First-principles data

Formula	Symmetry	System	Functional	Result
Nb3Ru5Ni4	Pmmm	-3% biaxial strain in the (100) plane, other dimensions held	r²SCAN	mean nearest-neighbor separation 2.572 angstrom; distance from niobium to the closest atom in its first coordination shell 2.554 angstrom; maximum first-shell bond length around niobium 2.657 angstrom
TiAl	R-3m, #166	(0001) surface, 9.1-Å-thick slab	r²SCAN	mean nearest-neighbor separation 2.825 angstrom; height difference between the highest and lowest nuclei in the film 6.853 angstrom; minimum atomic pair distance r<sub>min</sub> 2.788 angstrom
AlBNP	Pmm2, #25	+2.4% strain along the [001] axis, no transverse cell relaxation	r²SCAN	mean nearest-neighbor separation 1.802 angstrom; distance from aluminum to the closest atom in its first coordination shell 1.928 angstrom; maximum first-shell bond length around aluminum 1.928 angstrom
Hf<sub>3</sub>Se<sub>4</sub>Te<sub>2</sub>	C2/m, #12	two-dimensional structure, 2-layer slab	HSE06+D3	mean nearest-neighbor separation 2.705 angstrom; thickness between the outermost atoms 10.18 angstrom; average interlayer spacing 6.595 angstrom